Simulation summary

Zr5Sb3S (P63/mcm), (0001) surface, ending in Zr2S over Zr3Sb3
functional: r2SCAN meta-GGA
vacuum work function: 3.1 eV

YPd4Si2 (P42/mnm), (100) surface
functional: r2SCAN meta-GGA
vacuum work function: 3.3 eV

Ba2TaS4 (I4/mmm), (110) surface
functional: r2SCAN+rVV10
vacuum work function: 3.7 eV

Pd3B2 (R-3c), (11-23) surface
functional: r2SCAN meta-GGA
vacuum work function: 5.2 eV